Simulation summary

Formula, Space group, Method, Result
Na₂PdC₄, No. 12, HSE06, unit-cell volume (Z = 2) 218.7 Å³; volume per atom 15.62 Å³
LiRhSSe, No. 160, LDA, "unit-cell volume (hexagonal axes, 12 atoms) 204.2 Å³"